Computed values

CsRb2VO4 [Pmn21] / DFT (r2SCAN) / mean electron effective mass: 0.75 electron masses